When intermetallic ScPd6Cu [Fm-3m] is calculated with r²SCAN (remark: metallic, and in good metals electrons carry most of the heat), the B/G ratio is 3.78, the longitudinal speed of sound is 4.64 km s⁻¹, the transverse speed of sound is 2.05 km s⁻¹, the Debye-averaged speed of sound is 2.32 km s⁻¹, the θD is 280 K and the theoretical minimum κL is 0.80 W/m-K.
We ran r²SCAN on Ac2PH2Cl [P-3m1] and found that its B/G ratio is 1.43, its longitudinal speed of sound is 3.98 km s⁻¹, its transverse speed of sound is 2.40 km s⁻¹, its Debye-averaged speed of sound is 2.65 km s⁻¹, its θD is 284 K and its theoretical minimum κL is 0.63 W/m-K.